First-principles data

According to Boltzmann equation in the hybrid HSE06, SrCrReO6 (P312) (temperature: 300) has a HSE06-BTE average phonon linewidth normalized by frequency at room temperature of 1.67 % and an off-diagonal share of the lattice thermal conductivity at room temperature in an HSE06 BTE calculation of 3.66 %.